Computed values

BaAg2SnSSe3 in Cm | PBEsol | unit cell volume 423.9 Å³ | number of atoms in the cell 16
HfSnO₄ in #13 | r²SCAN+rVV10 | unit cell volume (Z = 2) 143.9 Å³